Calculated properties

Within r2SCAN, tetragonal VSb2 (space group No. 140) is found to have a d(log moment)/d(log volume) of 2.10 and a modulus of hydrostatic compression of 69.4 GPa.
orthorhombic Y2GaSi (space group No. 38) was studied in r2SCAN, where its d(log moment)/d(log volume) equals -0.31 and its modulus of hydrostatic compression equals 82.2 GPa.
Within r2SCAN, hexagonal TmMnGe (space group No. 189) (remark: 4f moments left out) is found to have a d(log moment)/d(log volume) of 0.63 and a modulus of hydrostatic compression of 84.9 GPa.
Within r2SCAN, rhombohedral Mn2S3 (space group No. 148) is found to have a d(log moment)/d(log volume) of 0.32 and a modulus of hydrostatic compression of 48.2 GPa.
trigonal Ti2MnCo3 (space group No. 164) was studied in r2SCAN, where its d(log moment)/d(log volume) equals 1.15 and its modulus of hydrostatic compression equals 165 GPa.
Within r2SCAN, MnAu (space group P4/mmm) is found to have a d(log moment)/d(log volume) of 0.34 and a modulus of hydrostatic compression of 121 GPa.
tetragonal MnCo2NiN (space group No. 123) was studied in r2SCAN, where its d(log moment)/d(log volume) equals 0.63.
orthorhombic ordered Mn3Ge0.5Si0.5 (space group No. 38) was studied in r2SCAN, where its d(log moment)/d(log volume) equals 1.10 and its modulus of hydrostatic compression equals 96.2 GPa.
Within r2SCAN, trigonal Nb4VMo (space group No. 164) is found to have a d(log moment)/d(log volume) of 7.14 and a modulus of hydrostatic compression of 171 GPa.
Within r2SCAN, hexagonal ScFe3Ge2 (space group No. 194) is found to have a d(log moment)/d(log volume) of 0.95 and a modulus of hydrostatic compression of 105 GPa.
Within r2SCAN, tetragonal La5AgZn4 (space group No. 123) is found to have a d(log moment)/d(log volume) of 2.90 and a modulus of hydrostatic compression of 50.3 GPa.
monoclinic Ti2O2F3 (space group No. 9) was studied in r2SCAN+U, where its d(log moment)/d(log volume) equals 0.16 and its modulus of hydrostatic compression equals 104 GPa.